Calculated properties

Calculations on Ba4SnBi4 (P4_2/nmc) with r²SCAN+rVV10 yield a N(EF) with SOC of 0.13 per eV per atom. With r2SCAN, we obtain for AgAu3Si (Amm2) a N(EF) with SOC of 0.31 per eV per atom. With r2SCAN, we obtain for CuAu3 (I4/mmm) a N(EF) with SOC of 0.27 per eV per atom. Calculations on HfMnIr2 (Fm-3m) with r2SCAN yield a N(EF) with SOC of 0.18 per eV per atom and a cohesive energy per atom with spin-orbit coupling (SOC) of 6.31 eV per atom. With r2SCAN, we obtain for SrPtIn (P-62m) a N(EF) with SOC of 0.55 per eV per atom. Calculations on LaHfZrIr2 (I-4m2) with r2SCAN yield a N(EF) with SOC of 0.82 per eV per atom and a cohesive energy per atom with spin-orbit coupling (SOC) of 6.53 eV per atom. Calculations on PdPt6Al (P4/mmm) with r2SCAN yield a N(EF) with SOC of 0.89 per eV per atom. Calculations on Mg3Au2In (Pmc21) with r2SCAN yield a N(EF) with SOC of 0.27 per eV per atom. Calculations on MgNbPt2 (P4/mmm) with r2SCAN yield a N(EF) with SOC of 0.34 per eV per atom and a cohesive energy per atom with spin-orbit coupling (SOC) of 5.38 eV per atom. With r2SCAN, we obtain for Rh6PtSn (C2/m) a N(EF) with SOC of 1.40 per eV per atom. With r2SCAN, we obtain for Ta2NbWCo2 (Fmm2) a N(EF) with SOC of 0.75 per eV per atom and a cohesive energy per atom with spin-orbit coupling (SOC) of 6.46 eV per atom. With r2SCAN, we obtain for CaTiIr2 (P4/mmm) a N(EF) with SOC of 0.36 per eV per atom and a cohesive energy per atom with spin-orbit coupling (SOC) of 5.57 eV per atom. Calculations on CaMg4Pt2 (P4_2/mnm) with r2SCAN yield a N(EF) with SOC of 0.41 per eV per atom and a cohesive energy per atom with spin-orbit coupling (SOC) of 3.40 eV per atom. Calculations on Ta11W (Cmmm) with r2SCAN yield a N(EF) with SOC of 1.19 per eV per atom and a cohesive energy per atom with spin-orbit coupling (SOC) of 7.53 eV per atom. Calculations on HfRuPt2 (P4/mmm) with r2SCAN yield a N(EF) with SOC of 0.58 per eV per atom and a cohesive energy per atom with spin-orbit coupling (SOC) of 6.47 eV per atom. Calculations on Pd8TeSe2 (C2/m) with r2SCAN yield a N(EF) with SOC of 0.54 per eV per atom. Calculations on UFe2Ge2 (I4/mmm) with r2SCAN yield a N(EF) with SOC of 0.69 per eV per atom. Calculations on hexagonal PdTe with r2SCAN yield a N(EF) with SOC of 0.55 per eV per atom. With r2SCAN, we obtain for Y4SbS3 (Cmmm) a N(EF) with SOC of 0.37 per eV per atom. With r2SCAN, we obtain for Mn3Pt12Sb (P4/mmm) a N(EF) with SOC of 0.67 per eV per atom. With r2SCAN, we obtain for Hf3Fe2Co (P4/mmm) a N(EF) with SOC of 0.44 per eV per atom and a cohesive energy per atom with spin-orbit coupling (SOC) of 5.55 eV per atom. Calculations on La2AuGe (P2_1/m) with r2SCAN yield a N(EF) with SOC of 0.75 per eV per atom. Calculations on MgCuAu4 (C2/m) with r2SCAN yield a N(EF) with SOC of 0.29 per eV per atom. Calculations on La2Pt7Al12 (P-6) with r2SCAN yield a N(EF) with SOC of 0.25 per eV per atom and a cohesive energy per atom with spin-orbit coupling (SOC) of 5.20 eV per atom.